Simulation summary

[r²SCAN] Cr2RhIr [I4/mmm]: E_coh = 5.08 eV per atom, N(EF) = 1.13 per eV per atom, bare Sommerfeld coefficient = 10.64 mJ/(mol K²), density = 12.18 g/cm^3, formation enthalpy with spin-orbit coupling = -0.197 eV per atom